{"formula": "SnTmCsCl6", "sg": "P312, trigonal", "xc": "r²SCAN+rVV10", "effective mass of electrons in the (001) plane [m_0]": 2.4, "c-axis electron effective mass [m_0]": 3.4}
{"formula": "AlBi2S4Br", "sg": "C2/m, monoclinic", "xc": "r²SCAN+rVV10", "electron m* (∥ b) [m_0]": 0.31, "me* at 13° from the (100) plane normal [m_0]": 0.45, "conduction-band effective mass at 13° from the c axis [m_0]": 0.91}
{"formula": "Hf2SnF11", "sg": "Ibam", "xc": "r2SCAN", "electron m* (∥ b) [m_0]": 7.0, "c-axis electron effective mass [m_0]": 7.7, "me*[100] [m_0]": 19}
{"formula": "NpY3K4Se8", "sg": "R-3m, rhombohedral", "xc": "r²SCAN+rVV10", "effective mass of electrons in the (001) plane [m_0]": 0.54, "c-axis electron effective mass [m_0]": 0.78}
{"formula": "Nb2KPS10", "sg": "Pca21, orthorhombic", "xc": "r²SCAN+rVV10", "electron m* (∥ b) [m_0]": 3.9, "c-axis electron effective mass [m_0]": 4.1, "me*[100] [m_0]": 9.9}
{"formula": "Rb4SiO4", "sg": "C2/c", "xc": "r2SCAN", "conduction-band effective mass at 7° from the c axis [m_0]": 0.48, "electron mass transverse to that direction [m_0]": 0.46}
{"formula": "LaPb2KCl8", "sg": "Pmmm, orthorhombic", "xc": "r²SCAN+rVV10", "c-axis electron effective mass [m_0]": 0.40, "me*[100] [m_0]": 0.43, "electron m* (∥ b) [m_0]": 1.0}
{"formula": "RbH2I", "sg": "Pmmn, orthorhombic", "xc": "r²SCAN+rVV10", "c-axis electron effective mass [m_0]": 0.73, "me*[100] [m_0]": 1.1, "electron m* (∥ b) [m_0]": 1.6}